Hg3STe2 (space group P3m1) | PET-OMat-S (machine-learned potential) | cell volume: 201.3 Å³ | number of formula units Z: 1
TiMo2AlC2 MAX phase | r2SCAN+SOC | cell volume: 144.9 Å³ | number of atoms in the cell: 12 | volume per atom: 12.07 Å³
MgCdCaO3 (magnesium cadmium calcium oxide) (space group C2/m) | PBEsol | volume of the unit cell (Z = 4): 337.6 Å³
BiPTa2O4Se4 (space group Cm) | MACE-MPA-0 (machine-learned potential) | cell volume V (Z = 2): 528.5 Å³
Cs2NaLuAl2V8Si14O46 (space group P1) | r2SCAN+U+rVV10 | unit cell volume (74 atoms): 1292 Å³ | volume per atom: 17.46 Å³
Mg2In6N (space group Fm-3m) | HSE06 | cell volume (Z = 4): 855.0 Å³
YNiCu (space group Pmma) | HSE06 | cell volume: 107.4 Å³ | number of formula units Z: 2
KAuSe2 (potassium gold selenide) (space group P4/mbm) | PBEsol | conventional cell volume: 216.9 Å³ | number of atoms in the cell: 8 | volume per atom: 27.12 Å³
SrZn2(AsO4)2 (space group P21/c) | r2SCAN | unit cell volume (52 atoms): 777.4 Å³
W2S3Se (space group Pmc21) | MACE-MPA-0+D3(BJ) (machine-learned potential) | volume of the conventional unit cell: 221.6 Å³ | number of formula units Z: 2
CaPbTe2 (space group R-3m) | optB86b-vdW | cell volume (hexagonal axes): 400.3 Å³ | number of formula units Z: 3
Sr2HfZrO6 (strontium hafnium zirconium oxide) (space group P4/mmm) | PW91 | cell volume V: 144.2 Å³ | number of atoms in the cell: 10
Sc3Ge2 (scandium germanide) (space group P63/mmc) | r2SCAN | cell volume (Z = 10): 995.0 Å³ | volume per atom: 19.90 Å³
hexagonal WSi2 (space group P6222) | PET-MAD-S 1.6 (machine-learned potential) | unit-cell volume: 119.3 Å³ | number of atoms in the cell: 9
MgZn7Ge4 (magnesium zinc germanide) (space group P-43m) | PET-OMAD-S (machine-learned potential) | conventional cell volume: 214.9 Å³ | number of formula units Z: 1
ordered Ge0.75Si0.25 (space group Pmma) | r2SCAN | volume of the conventional unit cell: 176.4 Å³ | number of atoms in the cell: 8